DFT results

DFT-r2SCAN predicts that Al2HfN3 (space group No. 186) has a unit-cell volume of 133.2 Å³, a number of formula units Z of 2 and a volume per atom of 11.10 Å³.
MS-PBEl predicts that KLu2F7 (space group Cmmm) has a unit-cell volume of 335.6 Å³, a number of formula units Z of 2 and a volume per atom of 16.78 Å³.
EAM (force field) gives Zr4Co (space group No. 72) a unit-cell volume (20 atoms) of 406.8 Å³.
DFT-PBEsol gives Ir2Cu (space group No. 140) a unit-cell volume of 161.5 Å³ and a number of atoms in the cell of 12.